Calculated properties

r2SCAN run on Nb3O7F (space group Cm) finished: αe = 2.27, polaron binding energy E_pol (electron) = 193 meV, electron polaron mass = 1.7 m_e, effective longitudinal optical phonon frequency = 83 meV
r2SCAN run on CsGaH4 (space group Pnma) finished: αe = 4.42, polaron binding energy E_pol (electron) = 143 meV, electron polaron mass = 2.2 m_e, αh = 9.08, effective longitudinal optical phonon frequency = 30 meV
r2SCAN run on Ca4MgSi2N6 (space group Fddd) finished: αe = 1.93, polaron binding energy E_pol (electron) = 98 meV, electron polaron mass = 0.60 m_e, αh = 4.08, hole-polaron binding energy Eb = 217 meV, effective longitudinal optical phonon frequency = 49 meV
r2SCAN run on Na2ZnSi2O6 (space group Fdd2) finished: αe = 2.46, polaron binding energy E_pol (electron) = 159 meV, electron polaron mass = 0.78 m_e, effective longitudinal optical phonon frequency = 62 meV
r²SCAN+rVV10 and r²SCAN run on KSmTe2 (space group R-3m) finished: αe = 1.59, polaron binding energy E_pol (electron) = 32 meV, electron polaron mass = 0.65 m_e, αh = 1.53, hole-polaron binding energy Eb = 31 meV, hole effective mass including the polaron correction = 0.65 m_e
r2SCAN run on MgInAlS4 (space group I-4) finished: αe = 0.962, polaron binding energy E_pol (electron) = 39 meV, electron polaron mass = 0.38 m_e, effective longitudinal optical phonon frequency = 40 meV
r²SCAN+rVV10 and r²SCAN run on K3P (space group P63/mmc) finished: αe = 0.955, polaron binding energy E_pol (electron) = 21 meV, electron polaron mass = 0.22 m_e, effective longitudinal optical phonon frequency = 21 meV
r2SCAN run on La2Ti2O5Se2 (space group C2/m) finished: αe = 2.24, polaron binding energy E_pol (electron) = 137 meV, αh = 1.93, hole-polaron binding energy Eb = 117 meV, effective longitudinal optical phonon frequency = 60 meV
r2SCAN run on monoclinic ZrO2 (space group P21/c) finished: αe = 3.00, polaron binding energy E_pol (electron) = 261 meV, electron polaron mass = 4.9 m_e
r2SCAN run on CsKNi(CN)4 (space group C2/c) finished: αe = 11.2, αh = 27.5, effective longitudinal optical phonon frequency = 18 meV
r²SCAN+rVV10 and r²SCAN run on AcBr3 (space group P6_3/m) finished: αe = 3.17, polaron binding energy E_pol (electron) = 66 meV, electron polaron mass = 1.4 m_e, effective longitudinal optical phonon frequency = 20 meV
r2SCAN run on CdCN2 (space group R-3m) finished: αe = 2.21, polaron binding energy E_pol (electron) = 111 meV, electron polaron mass = 1.0 m_e, effective longitudinal optical phonon frequency = 49 meV